Calculated properties

- tetragonal scheelite BVO, oxygen self-interstitial: r²SCAN with HSE06 band edges transition level (+2/0) above E$_{v}$ 0.77 eV, transition level (+2/0) below E$_{c}$ 2.52 eV, transition level (0/-2) above E$_{v}$ 1.58 eV, transition level (0/-2) below E$_{c}$ 1.71 eV